Calculated properties

r²SCAN gives tetragonal Fe$_2$Rh$_5$Pt (No. 139) a magnitude of the Fe spin magnetic moment with spin-orbit coupling of 3.40 Bohr magnetons, a magnitude of the Rh spin magnetic moment with spin-orbit coupling of 0.35 Bohr magnetons, a magnitude of the Pt spin magnetic moment with spin-orbit coupling of 0.16 Bohr magnetons and a net spin moment with SOC of 8.33 μB per formula unit.
r²SCAN+U gives monoclinic Ca$_2$CuIrO$_6$ (No. 12) a magnitude of the Cu spin magnetic moment with spin-orbit coupling of 0.67 Bohr magnetons and a magnitude of the Ir spin magnetic moment with spin-orbit coupling of 1.03 Bohr magnetons.
r²SCAN+rVV10 gives RbBaUS4 (I4mm) a magnitude of the U spin magnetic moment with spin-orbit coupling of 1.06 Bohr magnetons.
r²SCAN predicts that CaEuCu2Sb2 (P-3m1) has a magnitude of the Eu spin magnetic moment with spin-orbit coupling of 6.85 Bohr magnetons and a net spin moment with SOC of 7.02 μB per formula unit.
r²SCAN+rVV10 gives rhombohedral Na$_2$TlPuBr$_6$ (No. 146) a magnitude of the Pu spin magnetic moment with spin-orbit coupling of 4.64 Bohr magnetons and a net spin moment with SOC of 4.86 μB per formula unit.
r²SCAN+rVV10 gives monoclinic V$_2$Te$_3$Se (No. 12) a magnitude of the V spin magnetic moment with spin-orbit coupling of 1.48 Bohr magnetons and a net spin moment with SOC of 2.71 μB per formula unit.
r²SCAN predicts that hexagonal NaCm$_3$SiS$_7$ (No. 173) has an absolute local spin moment on curium including SOC of 6.57 Bohr magnetons.
r²SCAN gives monoclinic La$_3$FeSn$_3$ (No. 12) a magnitude of the Fe spin magnetic moment with spin-orbit coupling of 3.00 Bohr magnetons.
r²SCAN gives rhombohedral NpTeO$_6$ (No. 148) a magnitude of the Np spin magnetic moment with spin-orbit coupling of 0.94 Bohr magnetons.
r²SCAN+U+rVV10 predicts that rhombohedral Fr$_3$Co$_2$Cl$_8$ (No. 166) has a magnitude of the Co spin magnetic moment with spin-orbit coupling of 2.72 Bohr magnetons.
r²SCAN+U gives tetragonal Hg$_2$PuF$_8$ (No. 82) a magnitude of the Pu spin magnetic moment with spin-orbit coupling of 3.35 Bohr magnetons and a net spin moment with SOC of 3.84 μB per formula unit.
r²SCAN+rVV10 gives triclinic KReH$_2$Cl$_8$ (No. 2) a magnitude of the Re spin magnetic moment with spin-orbit coupling of 1.14 Bohr magnetons.